Crystal & Space group & Theory & Total spin moment [μB per formula unit] \\
\hline
FeCo5Ni2 & I4/mmm & r²SCAN+rVV10 & 13.41 \\
LuGe & Cmcm & DFT-PBE & 0.00 \\